Computed values

Crystal	Symmetry	Case	Theory	Electrical resistivity at 300 K [μΩ·cm]	expt.
cubic NiSi₂ (nickel disilicide)	No. 225	+3.6% biaxial (111) strain at constant perpendicular cell length	DFT-PBEsol	12.1	unstrained NiSi2 (Fm-3m): resistivity 50 μΩ cm (approximate value, silicide formed at 750 C)
orthorhombic Mn-Sn compound Mn₃Sn₂	No. 62	-	DFT-PBEsol	130.0	-
TiMo3	Cmcm	-	DFT-r2SCAN	8.8	-
orthorhombic ordered Hf₀.₅Zr₀.₅B₂	No. 71	constrained to the HfTaB₄ lattice	DFT-PBEsol	3.9	-